DFT results

Zr<sub>2</sub>AlC (zirconium aluminum carbide) [R-3m] by DFT (r2SCAN) -> bare intraband plasma frequency ħω_p 3.98 eV, minimum Drude plasma frequency over polarization directions 2.30 eV, ħω of the lowest plasmon 16.79 eV, solar energy absorption of an opaque layer 48 %, fraction of daylight transmitted by a 10-nm-thick film 26 %, energy width ΔE of the hyperbolic window 0.00 eV
UCuP<sub>2</sub> (uranium copper phosphide) [I4/mmm] by DFT (r2SCAN) -> bare intraband plasma frequency ħω_p 3.24 eV, minimum Drude plasma frequency over polarization directions 1.34 eV, ħω of the lowest plasmon 18.01 eV, solar energy absorption of an opaque layer 49 %, fraction of daylight transmitted by a 10-nm-thick film 22 %, energy width ΔE of the hyperbolic window 0.00 eV
La-Mg-Ga compound LaMgGa [Pnma] by DFT (r2SCAN) -> bare intraband plasma frequency ħω_p 2.58 eV, minimum Drude plasma frequency over polarization directions 2.44 eV, ħω of the lowest plasmon 12.28 eV, solar energy absorption of an opaque layer 42 %, fraction of daylight transmitted by a 10-nm-thick film 15 %, energy width ΔE of the hyperbolic window 0.00 eV
LiTl3Sb2Se6 [C2/m] by r2SCAN+rVV10 -> bare intraband plasma frequency ħω_p 2.73 eV, minimum Drude plasma frequency over polarization directions 2.27 eV, ħω of the lowest plasmon 14.95 eV, solar energy absorption of an opaque layer 54 %, fraction of daylight transmitted by a 10-nm-thick film 22 %, energy width ΔE of the hyperbolic window 0.00 eV
V-Pt-Ag compound VPt<sub>2</sub>Ag [P4/mmm] by DFT (r2SCAN) -> bare intraband plasma frequency ħω_p 5.11 eV, ħω of the lowest plasmon 10.69 eV, plasmonic quality factor −ε<sub>1</sub>/ε<sub>2</sub> at 633 nm 0.10, solar energy absorption of an opaque layer 33 %, fraction of daylight transmitted by a 10-nm-thick film 15 %, absorptive part ε<sub>2</sub> of the interband dielectric function averaged from 800 to 2500 nm 47
La-Ga compound LaGa<sub>2</sub> [P6/mmm] by DFT (r2SCAN) -> bare intraband plasma frequency ħω_p 3.83 eV, minimum Drude plasma frequency over polarization directions 3.31 eV, ħω of the lowest plasmon 12.99 eV, solar energy absorption of an opaque layer 51 %, fraction of daylight transmitted by a 10-nm-thick film 31 %, energy width ΔE of the hyperbolic window 0.00 eV
Ba3Rh7B2 [R-3m] by DFT (r2SCAN) -> bare intraband plasma frequency ħω_p 3.39 eV, minimum Drude plasma frequency over polarization directions 2.86 eV, ħω of the lowest plasmon 11.19 eV, plasmonic quality factor −ε<sub>1</sub>/ε<sub>2</sub> at 633 nm 0.19, solar energy absorption of an opaque layer 41 %, fraction of daylight transmitted by a 10-nm-thick film 31 %
MgNi2IrC [P4/mmm] by DFT (r2SCAN) -> bare intraband plasma frequency ħω_p 3.71 eV, minimum Drude plasma frequency over polarization directions 3.55 eV, ħω of the lowest plasmon 16.29 eV, solar energy absorption of an opaque layer 48 %, fraction of daylight transmitted by a 10-nm-thick film 29 %, energy width ΔE of the hyperbolic window 0.00 eV
Hf-Rh-Au compound HfRhAu [I4mm] by DFT (r2SCAN) -> bare intraband plasma frequency ħω_p 3.42 eV, minimum Drude plasma frequency over polarization directions 2.74 eV, ħω of the lowest plasmon 11.56 eV, solar energy absorption of an opaque layer 53 %, fraction of daylight transmitted by a 10-nm-thick film 32 %, energy width ΔE of the hyperbolic window 0.00 eV
Ti-V-Ir compound Ti<sub>2</sub>VIr [P4/mmm] by DFT (r2SCAN) -> bare intraband plasma frequency ħω_p 3.30 eV, minimum Drude plasma frequency over polarization directions 3.24 eV, ħω of the lowest plasmon 13.94 eV, solar energy absorption of an opaque layer 42 %, fraction of daylight transmitted by a 10-nm-thick film 21 %, energy width ΔE of the hyperbolic window 0.00 eV
Ag2Zn2Ga5 [P-1] by DFT (r2SCAN) -> bare intraband plasma frequency ħω_p 6.70 eV, minimum Drude plasma frequency over polarization directions 5.10 eV, ħω of the lowest plasmon 12.54 eV, plasmonic quality factor −ε<sub>1</sub>/ε<sub>2</sub> at 633 nm 0.60, solar energy absorption of an opaque layer 23 %, fraction of daylight transmitted by a 10-nm-thick film 11 %
Ta5Si [Cmmm] by DFT (r2SCAN) -> bare intraband plasma frequency ħω_p 3.76 eV, minimum Drude plasma frequency over polarization directions 3.22 eV, ħω of the lowest plasmon 21.74 eV, plasmonic quality factor −ε<sub>1</sub>/ε<sub>2</sub> at 633 nm 0.05, solar energy absorption of an opaque layer 40 %, fraction of daylight transmitted by a 10-nm-thick film 19 %
Y-Au-Ga compound Y<sub>3</sub>Au<sub>4</sub>Ga<sub>4</sub> [Immm] by DFT (r2SCAN) -> bare intraband plasma frequency ħω_p 4.64 eV, minimum Drude plasma frequency over polarization directions 2.49 eV, ħω of the lowest plasmon 12.57 eV, plasmonic quality factor −ε<sub>1</sub>/ε<sub>2</sub> at 633 nm 0.41, solar energy absorption of an opaque layer 39 %, fraction of daylight transmitted by a 10-nm-thick film 37 %
Sc-Hf-In compound ScHfIn<sub>2</sub> [P4/mmm] by DFT (r2SCAN) -> bare intraband plasma frequency ħω_p 4.20 eV, minimum Drude plasma frequency over polarization directions 2.71 eV, ħω of the lowest plasmon 13.63 eV, solar energy absorption of an opaque layer 48 %, fraction of daylight transmitted by a 10-nm-thick film 27 %, energy width ΔE of the hyperbolic window 0.00 eV
Ca<sub>3</sub>Pd<sub>2</sub>P<sub>3</sub> (calcium palladium phosphide) [Cmcm] by DFT (r2SCAN) -> bare intraband plasma frequency ħω_p 2.71 eV, minimum Drude plasma frequency over polarization directions 1.65 eV, ħω of the lowest plasmon 15.43 eV, solar energy absorption of an opaque layer 62 %, fraction of daylight transmitted by a 10-nm-thick film 42 %, energy width ΔE of the hyperbolic window 0.57 eV
Ba<sub>2</sub>FeCmO<sub>6</sub> [Fm-3m] by r2SCAN+U -> bare intraband plasma frequency ħω_p 2.22 eV, ħω of the lowest plasmon 1.01 eV, width Δ(ħω) of the transparency band above the plasmon 0.00 eV, plasmonic quality factor −ε<sub>1</sub>/ε<sub>2</sub> at 633 nm 0.19, solar energy absorption of an opaque layer 67 %, fraction of daylight transmitted by a 10-nm-thick film 82 %